{"compound": "scheelite-type sodium periodate", "space_group": "I4₁/a, No. 88", "method": "r2SCAN+rVV10", "net magnetic moment μ [Bohr magnetons per atom]": 0.00}